AgAuIn2O4 (P-6m2), interstitial H, in equilibrium with the phases into which the crystal would decompose
functional: r²SCAN with HSE06 band edges
formation energy with Fermi level in mid gap: 1.62 eV

ordered Sr0.5Ca1.5Ge (Pmc2_1), point defect Ge(i), growth conditions giving the lowest defect formation energy
functional: r²SCAN with HSE06 band edges
remark: further charges may be stable
formation energy with Fermi level in mid gap: 1.75 eV

K2Ca6Si4O15 (P2/c), point defect Li(Ca), 2e site, x = 0, y = 0.7, z = 0.25, in the growth limit that most favours the defect
functional: r²SCAN with HSE06 band edges
remark: further charges may be stable
formation energy with Fermi level in mid gap: -0.54 eV

CdZnSi2P4 (I-4), In on Cd's site, in the growth that favours it most
functional: r²SCAN with HSE06 band edges
formation energy with Fermi level in mid gap: -0.08 eV

BaZn(BO3)F (P-6), point defect Li(Zn), growth conditions giving the lowest defect formation energy
functional: r²SCAN with HSE06 band edges
remark: further charges may be stable
formation energy with Fermi level in mid gap: 0.34 eV

ordered Cd0.5Zn0.5Se (R3m), point defect H(i), growth conditions giving the lowest defect formation energy
functional: r²SCAN+rVV10 with HSE06 band edges
formation energy with Fermi level in mid gap: 1.67 eV

Be2Te7Cl6 (Pnnm), point defect H(i), growth conditions giving the lowest defect formation energy
functional: r²SCAN+rVV10 with HSE06 band edges
formation energy with Fermi level in mid gap: 1.30 eV

AgZn2AlS4 (I-42m), point defect F(S), growth conditions giving the lowest defect formation energy
functional: r²SCAN with HSE06 band edges
remark: further charges may be stable
formation energy with Fermi level in mid gap: 1.83 eV

ordered Ge0.75Si0.25O2 (P3_221), point defect Al(Si), growth conditions giving the lowest defect formation energy
functional: r²SCAN with HSE06 band edges
remark: further charges may be stable
formation energy with Fermi level in mid gap: 1.27 eV

InAlN2 (Pna21), Mg on Al's site, in equilibrium with the phases into which the crystal would decompose
functional: r²SCAN with HSE06 band edges
remark: further charges may be stable
formation energy with Fermi level in mid gap: 1.35 eV

BaMg2Bi2 (P-3m1), point defect O(Bi), growth conditions giving the lowest defect formation energy
functional: r²SCAN+rVV10 with HSE06 band edges
formation energy with Fermi level in mid gap: 2.81 eV

As2Se3 (Pnma), point defect As(Se), 4c site at fractional coordinates (0.21, 0.25, 0.31), growth optimized for forming this defect
functional: r²SCAN+rVV10 with HSE06 band edges
remark: The perfect crystal gains by a distortion that a defect or a carrier set off in another calculation, so it is probably unstable at 0 K, and these numbers are for the undistorted form
formation energy with Fermi level in mid gap: 0.61 eV

O3-NaRhO2 (R-3m), Ho on Na's site, in the growth that favours it most
functional: r²SCAN with HSE06 band edges
remark: further charges may be stable
formation energy with Fermi level in mid gap: 2.91 eV

BiZn2VO6 (P-1), point defect F(O), 2i site at (0.36, 0.19, 0.49), under the growth conditions most favorable for the defect
functional: r²SCAN with HSE06 band edges
remark: further charges may be stable
formation energy with Fermi level in mid gap: -0.11 eV

Rb2Mg5As4 (Cmcm), point defect Rb(i), growth conditions giving the lowest defect formation energy
functional: r²SCAN+rVV10 with HSE06 band edges
formation energy with Fermi level in mid gap: 2.68 eV

tilasite (CaMg(AsO4)F), point defect Al(Mg), growth conditions giving the lowest defect formation energy
functional: r²SCAN with HSE06 band edges
formation energy with Fermi level in mid gap: -0.20 eV

CsOH (Pnma), Cs vacancy, in the growth that favours it most
functional: r²SCAN with HSE06 band edges
remark: further charges may be stable
formation energy with Fermi level in mid gap: 0.34 eV

ordered Mg0.75Zn0.25Te (P-43m), point defect Li(Mg), growth conditions giving the lowest defect formation energy
functional: r²SCAN+rVV10 with HSE06 band edges
remark: further charges may be stable
formation energy with Fermi level in mid gap: 0.18 eV

ordered Ga1.75Al0.25O3 (P-1), point defect Al(i), growth conditions giving the lowest defect formation energy
functional: r²SCAN with HSE06 band edges
remark: further charges may be stable
formation energy with Fermi level in mid gap: 0.99 eV

AgZnInTe3 (Cm), Sr on Ag's site, in the growth that favours it most
functional: r²SCAN+rVV10 with HSE06 band edges
formation energy with Fermi level in mid gap: 1.74 eV

Ba2MgGa2P4 (C2/m), point defect La(Ba), growth conditions giving the lowest defect formation energy
functional: r²SCAN with HSE06 band edges
formation energy with Fermi level in mid gap: 0.64 eV

B1 CdS, point defect Y(Cd), growth conditions giving the lowest defect formation energy
functional: r²SCAN with HSE06 band edges
remark: Its formation energy is below zero at every Fermi level, so either the crystal takes up this defect in bulk, or a competing phase that would limit it isn't listed
formation energy with Fermi level in mid gap: -0.98 eV

Sr2GaNbO6 (I4/m), La on Sr's site, in the growth that favours it most
functional: r²SCAN with HSE06 band edges
remark: further charges may be stable
formation energy with Fermi level in mid gap: -0.95 eV

LaSiP3 (P2_1/c), point defect V(P), 4e site, x = 0.32, y = 0.71, z = 0.74, in the growth limit that most favours the defect
functional: r²SCAN with HSE06 band edges
remark: further charges may be stable
formation energy with Fermi level in mid gap: 1.62 eV

luzonite-type In0.75Ga0.25As (P-43m), point defect Si(Ga), growth conditions giving the lowest defect formation energy
functional: r²SCAN+rVV10 with HSE06 band edges
formation energy with Fermi level in mid gap: 0.05 eV

ordered Sr0.5Ca0.5MgF4 (I-4), point defect V(F), 8g position, fractional coordinates 0.18, 0.75, 0.83, growth environment where the defect forms most readily
functional: r²SCAN with HSE06 band edges
remark: From another starting structure this defect rearranged the whole cell, so a lower form exists, its energies are upper limits, and its levels may be wrong
formation energy with Fermi level in mid gap: -1.86 eV

CdGa4As4S (R3m), point defect V(Ga), Wyckoff position 3a at (0, 0, 0.6), chemical potentials most favourable to the defect
functional: r²SCAN with HSE06 band edges
remark: further charges may be stable
formation energy with Fermi level in mid gap: 1.93 eV

Sr2TaN3 (C2/c), point defect C(N), 4e site, x = 0, y = 0.58, z = 0.25, in the growth limit that most favours the defect
functional: r²SCAN with HSE06 band edges
remark: further charges may be stable
formation energy with Fermi level in mid gap: 0.94 eV

chalcopyrite ZnSiSb2, point defect Sb(Si), growth conditions giving the lowest defect formation energy
functional: r²SCAN+rVV10 with HSE06 band edges
remark: further charges may be stable
formation energy with Fermi level in mid gap: 0.80 eV

Cu2InAlSe4 (I-42m), In on Al's site, in the growth that favours it most
functional: r²SCAN with HSE06 band edges
formation energy with Fermi level in mid gap: 0.08 eV

SrZnAsF (P4/nmm), point defect V(Zn), growth conditions giving the lowest defect formation energy
functional: r²SCAN with HSE06 band edges
formation energy with Fermi level in mid gap: 0.27 eV

rock salt PbSe, point defect Co(Pb), growth conditions giving the lowest defect formation energy
functional: r²SCAN+rVV10 with HSE06 band edges
formation energy with Fermi level in mid gap: 0.81 eV